DFT results

GFN1-xTB (tight binding) predicts that CoNi$_{4}$Si$_{10}$ (Immm) has a conventional cell volume of 438.9 Å³, a number of formula units Z of 2 and a volume per atom of 14.63 Å³.

r2SCAN+D3(BJ) gives F (Fmmm) (remark: doubtful: two programs disagree under rVV10) a unit cell volume of 116.5 Å³ and a number of atoms in the cell of 8.

GGA-PBEsol gives NaCl (R3m) a unit cell volume (hexagonal axes, 24 atoms) of 703.1 Å³.

GGA-PBEsol predicts that ordered In$_{0.6}$Al$_{0.4}$P$_{0.6}$As$_{0.4}$ (R3m) has a unit cell volume (hexagonal axes) of 730.5 Å³, a number of atoms in the cell of 30 and a volume per atom of 24.35 Å³.

vdW-DF-C09 predicts that AlGaHfMoO$_{8}$ (Cm) has a conventional cell volume of 298.3 Å³, a number of formula units Z of 2 and a volume per atom of 12.43 Å³.

PET-MAD-S 1.6 (machine-learned potential) predicts that V$_{2}$PdAuS$_{4}$ (P$\bar{3}$m1) has a cell volume of 131.5 Å³, a number of formula units Z of 1 and a volume per atom of 16.44 Å³.

r²SCAN gives Y$_{6}$In$_{3}$O$_{2}$ (I4/mmm) a cell volume of 541.4 Å³ and a number of formula units Z of 2.

r2SCAN+rVV10 predicts that Mg2HgTe3 (Cc) has a cell volume V (24 atoms) of 811.4 Å³ and a volume per atom of 33.81 Å³.

r²SCAN predicts that CeY$_{3}$N$_{4}$ (Pm$\bar{3}$m) has a volume of the unit cell of 120.6 Å³ and a number of formula units Z of 1.

HSEsol predicts that chalcopyrite BeGeAs$_{2}$ has a unit cell volume of 309.0 Å³ and a number of formula units Z of 4.

optB86b-vdW gives rocksalt YSb (Fm$\bar{3}$m) a conventional cell volume of 233.0 Å³ and a number of atoms in the cell of 8.

r²SCAN predicts that Y$_{3}$SnSb$_{4}$ (Pm$\bar{3}$m) has a unit-cell volume (Z = 1) of 241.7 Å³.

r²SCAN predicts that SrVF$_{6}$ (R$\bar{3}$m) has a unit cell volume (hexagonal axes, 24 atoms) of 303.6 Å³.

r²SCAN predicts that hcp Zn (P6$_{3}$/mmc) has a cell volume V of 29.28 Å³ and a number of atoms in the cell of 2.

GGA-PBEsol predicts that cubic Laves phase LaNi$_{2}$ has a conventional cell volume of 378.3 Å³ and a number of atoms in the cell of 24.

r²SCAN predicts that Pt$_{2}$AlP (Pmn2$_{1}$) has a volume of the conventional unit cell of 123.4 Å³ and a number of atoms in the cell of 8.

EAM (force field) gives WMo (Ama2) a volume of the unit cell (16 atoms) of 264.9 Å³.

r2SCAN+rVV10 predicts that TlBSe$_{3}$ (Cc) has a unit cell volume of 480.6 Å³, a number of formula units Z of 4 and a volume per atom of 24.03 Å³.

PBE+D3(BJ) gives TiPtS$_{2}$Se$_{2}$ (Pm) a unit cell volume of 116.5 Å³ and a number of atoms in the cell of 6.

r2SCAN+rVV10 predicts that Fr2Rb2OAt2 (I4/mmm) has a conventional cell volume (14 atoms) of 627.2 Å³ and a volume per atom of 44.80 Å³.

r²SCAN gives Nd3B2N4 (Immm) a volume of the conventional unit cell of 241.6 Å³ and a number of formula units Z of 2.

sX-LDA predicts that InB$_{3}$N$_{4}$ (Pm) has a unit cell volume of 66.86 Å³ and a number of atoms in the cell of 8.

r²SCAN gives Sc6Rh8Pb3 (P-3m1) a cell volume (17 atoms) of 303.6 Å³.

PET-OMat-S+D3(BJ) (machine-learned potential) gives TaNbP2 (Imm2) a unit cell volume of 124.4 Å³ and a number of formula units Z of 2.